First-principles data

[r2SCAN+D3(BJ)] monoclinic Pt₂ZrTiS₄Se₄ [C2/m, no. 12]: cell volume V = 505.1 Å³, number of formula units Z = 2
[r2SCAN+rVV10] tetragonal CsVOF₃ [P4mm, no. 99]: unit cell volume = 98.22 Å³, number of formula units Z = 1
[r2SCAN+D3(BJ)] CdIn2HfO6 [P-6m2]: cell volume V = 136.7 Å³, number of formula units Z = 1
[MS2] monoclinic LaPd₂In₂ [P2₁/m, no. 11]: conventional cell volume (20 atoms) = 421.0 Å³, volume per atom = 21.05 Å³
[LAK] tetragonal La₅Si₃ [I4/mcm, no. 140]: unit cell volume = 945.0 Å³, number of formula units Z = 4
[r2SCAN+U+rVV10] Cu(HSO4)2 [P21/c]: unit cell volume (Z = 2) = 285.2 Å³
[r2SCAN+U] orthorhombic KCoO₂ [P2₁2₁2₁, no. 19]: unit-cell volume (Z = 4) = 250.2 Å³
[r2SCAN, at 300 K with vibrations] strontianite (SrCO3) [Pnma]: cell volume V (Z = 4) = 264.0 Å³
[PBE+D3(BJ)] Bi2O2BrI [P4mm]: unit-cell volume (6 atoms) = 136.1 Å³, volume per atom = 22.69 Å³
[GGA-PBEsol] ZnSc3AsTe4 [P1]: unit cell volume (Z = 2) = 579.6 Å³
[vdW-DF2] orthorhombic Cr₇C₃: unit-cell volume = 397.2 Å³, number of formula units Z = 4, volume per atom = 9.930 Å³
[GGA-PBEsol] Ge3Si [P-6m2]: volume of the unit cell = 177.2 Å³, number of atoms in the cell = 8
[r²SCAN] orthorhombic Dy₄Ni₁₃C₄ [Cmmm, no. 65]: cell volume V = 529.2 Å³, number of atoms in the cell = 42, volume per atom = 12.60 Å³
[GGA-PBEsol] tetragonal Pb₂FeN₂ [I4/mmm, no. 139]: unit cell volume = 167.6 Å³, number of atoms in the cell = 10
[HSE] Zn2Hg2SSeTe2 [Fmm2]: volume of the conventional unit cell = 899.1 Å³, number of formula units Z = 4
[PET-MAD-S 1.6 (machine-learned potential)] Ti4CN3 [Pmmm]: volume of the conventional unit cell = 77.79 Å³, number of formula units Z = 1